Simulation summary

LuCs$_{3}$I$_{6}$ (space group C2, monoclinic)
functional: r²SCAN+rVV10
total magnetic moment per formula unit: 0.00 μB

SnGa$_{16}$Co$_{47}$ (space group Fmm2, orthorhombic)
functional: r²SCAN
total magnetic moment per formula unit: 77.29 μB